Ag2Cd2Te3 (R-3m) by r2SCAN -> formation energy -0.26 eV/atom
BBr2Cd2O3Rb (R32) by r2SCAN+D4 -> V/N 27.0 Å³/atom
PON (I212121) by r2SCAN -> low-frequency dielectric constant 6.0
γ-manganous sulfide, parallel (FM) spin order by HSE12s -> maximum site-projected spin moment 4.577 Bohr magnetons [experiment: MnS (wurtzite, P63mc): ordered moment = 5 μB (for Mn)]
InS4Sc6 (Cmcm) by r2SCAN -> CIELAB lightness L* 76, CIELAB red-green coordinate a* 3, color parameter b* 15, chroma in the CIE L*a*b* colour space 16
CaNPtSi (P4/nmm) by HSE06 -> c33 264.4 GPa, c44 50.27 GPa, VRH Poisson's ratio 0.301, v_L (polycrystal) 5.485 km s⁻¹, aggregate shear-wave velocity V_S 2.928 km s⁻¹, Debye temperature from elastic constants 387.3 K
As4AuSi2 (I-42m) by r2SCAN -> Au 5d projected DOS at the Fermi level (states/eV per Au atom) 0.15, Si 3p projected DOS at the Fermi level (states/eV per Si atom) 0.086, As 4s projected DOS at the Fermi level (states/eV per As atom) 0.053, As 4p projected DOS at the Fermi level (states/eV per As atom) 0.51
AsP2Rb2 (Fmmm) by r2SCAN+rVV10 -> main component V_zz of the EFG tensor at As -18.8 ×10²¹ V/m², EFG asymmetry parameter η at the As site 0.68, As NQCC (absolute value) 142 MHz, position of the highest-frequency peak in the arsenic NQR spectrum 76.2 MHz, main component V_zz of the EFG tensor at P -7.06 ×10²¹ V/m², EFG asymmetry parameter η at the P site 0.95
HgK2Se4Si (I-42m), -1.2% axial strain in the [001] direction by HSE06+BSE -> lowest direct exciton binding energy 0.493 eV, first bright exciton energy E_X 2.439 eV
La5Ga2Bi (I4/mcm) by r2SCAN -> shear modulus G 22 GPa, Young's modulus 56 GPa
Al4As5Ga (I-4) by TASK (remark: doubtful) -> effective mass of electrons 0.32 m0
Y2NiIn8 (P4/mmm), (001) surface, no spin by r2SCAN -> surface energy per unit area 0.92 J/m²
Li3O6Rh2Tl (C2/m) by r2SCAN shifted to the HSE06 gap -> refractive index at 589 nm normal to the ab plane 2.23, refractive index for 589 nm light polarised parallel to the a-axis 2.63, index of refraction for b-polarized light (589 nm) 2.69
B2DyRu (Pnma) by r2SCAN -> real part of the relative permittivity at 633 nm 8.2, imaginary part of the dielectric function at 633 nm 23
NaS2Tm (R-3m) by r2SCAN -> hole effective mass in the ab plane 0.66 m0, hole effective mass along c 3.9 m0
Mo2Rh9Ir (P-1) by r2SCAN -> formation energy -0.12 eV/atom